Calculated properties

Crystal  Symmetry  Functional  Result
Sr3Pd3In8  C2/m  r²SCAN  states at the Fermi level per eV per atom of its element (Sr 4d) 0.39; states at the Fermi level per eV per atom of its element (Pd 4d) 0.19; states at the Fermi level per eV per atom of its element (In 5s) 0.055; states at the Fermi level per eV per atom of its element (In 5p) 0.38
Ba12 Pt5 Rh1  #12  r2SCAN+rVV10  states at the Fermi level per eV per atom of its element (Ba 5d) 0.39; states at the Fermi level per eV per atom of its element (Rh 4d) 0.075; states at the Fermi level per eV per atom of its element (Pt 5d) 0.028
Cu4 Mn1 S4  #121  r²SCAN  states at the Fermi level per eV per atom of its element (Cu 3d) 0.28; states at the Fermi level per eV per atom of its element (Mn 3d) 0.50; states at the Fermi level per eV per atom of its element (S 3p) 0.39
Cd1 Cl6 Ir1  #5  r2SCAN+rVV10  states at the Fermi level per eV per atom of its element (Cd 4d) 0.017; states at the Fermi level per eV per atom of its element (Ir 5d) 2.40; states at the Fermi level per eV per atom of its element (Cl 3p) 0.33